Simulation summary

[r²SCAN] La2Pd3AlGe4 (P-4m2): La-5d N(E_F) per eV per La atom = 0.46, La-4f N(E_F) per eV per La atom = 0.090, Pd-4d N(E_F) per eV per Pd atom = 0.21, Al-3p N(E_F) per eV per Al atom = 0.12, Ge-4s N(E_F) per eV per Ge atom = 0.047, Ge-4p N(E_F) per eV per Ge atom = 0.32
[r²SCAN] NiZnGe (F-43m): cell volume per atom = 15 A^3/atom
[r2SCAN+U+rVV10] C2H9CoNO7P2 (P-1): ΔH_f = -1.1 eV per atom
[r²SCAN] Y2Ni3AuGa4 (P-4m2): bulk modulus = 119 GPa
[PBEsol+DMFT at 600 K with a fixed double counting, paramagnetic] CrRu3 (P6_3/mmc): energy gap from paramagnetic DMFT = 0.0 eV, DMFT mass enhancement = 1.26, DMFT-calculated electronic heat capacity coefficient per f.u. = 13.9 mJ/(mol K²), largest DMFT instantaneous local moment m_inst along the spin quantisation axis = 2.16 Bohr magnetons, largest long-lived local moment of the paramagnet along a single axis from dynamical mean-field theory = 0.50 Bohr magnetons
[r2SCAN+rVV10 with HSE06 band edges] Rb2Te3 (Pnma), tellurium vacancy (VTe), Wyckoff position 4c at (0.24, 0.25, 0.78), growth conditions giving the defect its lowest formation energy (remark: further charges may be stable): E_f(q = 0, E_F = E_VBM) = 0.71 eV, E_f(q = -1, E_F = E_VBM) = 1.77 eV, E_f(q = -2, E_F = E_VBM) = 2.66 eV
[r²SCAN] LiY2Mg2AlB12 (Pmm2): bulk modulus = 165 GPa
[r2SCAN+rVV10] P-3m1 TiS2(0001) on Fd-3m ZnAl2S4(111): ideal work of separation = 0.76 J/m², shortest nearest-neighbor distance across the interface = 2.42 Å, dipole-induced potential shift at the interface = 0.37 eV